RbClO2 (Cmcm) by r²SCAN → DOS effective mass m_d* of the conduction band 1.9 mₑ, N_c at 300 K 6.3e+19 per cm³, energy distance from the lowest conduction band to the next 0.00 eV, effective mass of a hole (m*_h) 2.2 mₑ, density-of-states mass m_d* for holes 2.1 mₑ, hole effective density of states (Nv) at 300 K 7.7e+19 per cm³